Calculated properties

When a sheet of SnGeSe3 (P21/c) (2 layers) is calculated with r2SCAN+rVV10, the surface electron affinity is 4.13 eV.

We ran r²SCAN on Ba1 F4 Sr1 (#123) and found that its rms displacement along one axis at 298 K (Ba) is 0.087 Å, its rms displacement along one axis at 298 K (Sr) is 0.088 Å and its rms displacement along one axis at 298 K (F) is 0.108 Å.

When Pb5 S1 Se2 Te2 (#160) is calculated with AM05, the calculated smallest direct gap is 0.519 eV.

When Pd3 Te1 (#82) is calculated with r²SCAN, the calculated band gap is 0.00 eV. As measured, Pd3 Te1 (phase not stated) has a band gap of 0 eV (a metal, no gap).